First-principles data

We ran Boltzmann equation in the hybrid HSE06, with In's mass set to 27 on Al4InN5 in P2_1, monoclinic (temperature: 300, grain: 20, mass of: In, mass: 27.0) and found that its HSE06 Boltzmann-transport mean phonon thermal conductivity at 300 K with mass substitution on one element is 142.82 W m⁻¹ K⁻¹, its κ_L along the highest-κ_L direction with one element's mass modified (BTE, HSE06, 300 K) is 151.43 W m⁻¹ K⁻¹, its smallest eigenvalue of κ_lat (HSE06, phonon BTE, T = 300 K, one element's mass altered) is 136.75 W m⁻¹ K⁻¹, its ratio of maximum to minimum directional lattice thermal conductivity at 300 K from the Boltzmann transport equation with HSE06 and a modified atomic mass for one element is 1.11, its HSE06-BTE mean phonon thermal conductivity κ_ph at 300 K with no isotope disorder and the mass of one element substituted is 143.00 W m⁻¹ K⁻¹ and its mean frequency-normalised phonon broadening at 300 K from HSE06 Boltzmann transport with one element's atomic mass artificially changed is 0.20 %.